Crystal & Space group & Method & Result \\
\hline
CdSiO$_{3}$ (cadmium metasilicate) & C2/c & DFT-r2SCAN & electron mass 30° off the ab-plane normal 0.35 m_e; electron effective mass along [010] 0.41 m_e; conduction-band effective mass at 5° from [10$\bar{1}$] 0.44 m_e \\
C$_{12}$H$_{12}$CdO$_{6}$ & C222$_{1}$ & r2SCAN+rVV10 & m$_{e}$* along a 2.0 m_e; electron effective mass along the c axis 2.5 m_e; electron effective mass along [010] 46 m_e \\
RbCrIO$_{6}$ & C2 & DFT-r2SCAN & m$_{e}$* along a 27 m_e \\
BiCuTe$_{2}$ & Pnma & r2SCAN+rVV10 & m$_{e}$* along a 0.23 m_e; electron effective mass along the c axis 0.43 m_e; electron effective mass along [010] 0.47 m_e \\
YPS$_{4}$ (yttrium thiophosphate) & P$\bar{1}$ & r2SCAN+rVV10 & m$_{e}$* at 26° from a 0.65 m_e; conduction-band effective mass 21° off the ac-plane normal 0.91 m_e; electron effective mass m$_{e}$* at 20° from c 3.7 m_e \\
Ba$_{3}$ScAl$_{2}$O$_{8}$ & C2/m & DFT-r2SCAN & conduction-band effective mass at 8° from [101] 1.3 m_e; electron effective mass along [010] 4.7 m_e; conduction-band effective mass at 25° from [10$\bar{1}$] 9.7 m_e \\
BaSrCaWO6 & P-1 & DFT-r2SCAN & conduction-band effective mass at 6° from [110] 0.80 m_e; conduction-band effective mass at 5° from [1$\bar{1}$0] 1.1 m_e; electron effective mass m$_{e}$* at 6° from c 1.2 m_e \\
LiBaVCl$_{6}$ & P312 & r2SCAN+U+rVV10 & in-plane (ab) electron effective mass 11 m_e; electron effective mass along the c axis 5.0 m_e \\
NiV$_{2}$(PO$_{4}$)$_{3}$ & P$\bar{1}$ & r2SCAN+U & conduction-band effective mass at 10° from [10$\bar{1}$] 8.5 m_e; conduction-band effective mass at 3° from [101] 12 m_e; conduction-band effective mass 10° off the ac-plane normal 21 m_e \\
KPbRhO4 & Imma & DFT-r2SCAN & electron effective mass along [010] 0.45 m_e; electron effective mass along the c axis 0.75 m_e; m$_{e}$* along a 0.91 m_e \\
C$_{11}$H$_{13}$ClN$_{2}$O$_{2}$ & P2$_{1}$ & r2SCAN+rVV10 & m$_{e}$* along a 1.1 m_e; electron effective mass along [010] 1.7 m_e \\
Rb3Tm2SbTe6 & C2/m & r2SCAN+rVV10 & electron mass 5° off the ab-plane normal 0.86 m_e; m$_{e}$* at 5° from a 1.7 m_e; electron effective mass along [010] 2.4 m_e \\
Ba(SCN)Cl·H$_{2}$O & Pnma & r2SCAN+rVV10 & m$_{e}$* along a 1.6 m_e; electron effective mass along [010] 2.0 m_e; electron effective mass along the c axis 5.1 m_e \\
Rb2Zr3OF12 & R-3m & DFT-r2SCAN & in-plane (ab) electron effective mass 37 m_e \\
MgZnSeS & P3m1 & DFT-r2SCAN & in-plane (ab) electron effective mass 0.20 m_e; electron effective mass along the c axis 0.24 m_e \\
Mn$_{9}$Al$_{2}$Si$_{8}$O$_{24}$(OH)$_{8}$ & P$\bar{1}$ & r2SCAN+U & electron effective mass m$_{e}$* (18° off the b-axis) 0.47 m_e; electron effective mass at 20° from the normal to the bc plane 0.48 m_e; electron effective mass m$_{e}$* at 18° from c 0.50 m_e \\
FrFeS$_{2}$ & C2/c & r2SCAN+rVV10 & electron effective mass m$_{e}$* at 2° from c 2.0 m_e; electron effective mass at 2° from the normal to the bc plane 8.5 m_e; electron effective mass along [010] 40 m_e \\
Cs$_{3}$CeSc$_{2}$Te$_{6}$ & C2/m & r2SCAN+rVV10 & electron effective mass m$_{e}$* at 6° from c 0.86 m_e; conduction-band effective mass normal to that direction 0.68 m_e \\
C$_{3}$H$_{2}$K$_{2}$O$_{5}$ & P2$_{1}$/c & r2SCAN+rVV10 & electron effective mass along [010] 3.0 m_e; conduction-band effective mass at 17° from [10$\bar{1}$] 4.5 m_e; conduction-band effective mass at 16° from [101] 10 m_e \\
TlCuPu$_{2}$Se$_{4}$ & Cmcm & r2SCAN+rVV10 & m$_{e}$* along a 3.7 m_e; electron effective mass along the c axis 13 m_e; electron effective mass along [010] 28 m_e \\
Ca(OH)Cl (calcium hydroxychloride) & P6$_{3}$mc & DFT-r2SCAN & in-plane (ab) electron effective mass 0.43 m_e; electron effective mass along the c axis 0.43 m_e \\
Rb$_{2}$GeO$_{3}$ & P2$_{1}$/c & DFT-r2SCAN & electron effective mass along [010] 0.43 m_e; conduction-band effective mass at 20° from [101] 0.44 m_e; m$_{e}$* at 26° from a 0.46 m_e \\
KSbClF$_{3}$ & Pbca & DFT-r2SCAN & electron effective mass along [010] 3.1 m_e; m$_{e}$* along a 4.3 m_e; electron effective mass along the c axis 5.2 m_e \\
AgCd$_{2}$GaSe$_{2}$S$_{2}$ & Cm & r2SCAN+rVV10 & electron effective mass along [010] 0.11 m_e; electron effective mass m$_{e}$* at 5° from c 0.17 m_e; electron effective mass at 5° from the normal to the bc plane 0.24 m_e \\